DFT results

When ZnWO4 [C2/c] is calculated with r2SCAN+rVV10, the E_coh with spin-orbit coupling is 5.63 eV per atom.
When Ca2Hf3S8 [C2/m] is calculated with DFT (r2SCAN), the E_coh with spin-orbit coupling is 5.50 eV per atom.
We ran DFT (r2SCAN) on CaTa2O6 [P-31m] and found that its E_coh with spin-orbit coupling is 7.04 eV per atom.
We ran DFT (r2SCAN) on Zr2PtAl3 [R-3m] and found that its E_coh with spin-orbit coupling is 5.40 eV per atom.
When C8H8Cl4N4Pt [Cmce] is calculated with r2SCAN+rVV10, the E_coh with spin-orbit coupling is 4.57 eV per atom.
We ran DFT (r2SCAN) on TaVO5 [P21/c] and found that its E_coh with spin-orbit coupling is 6.60 eV per atom.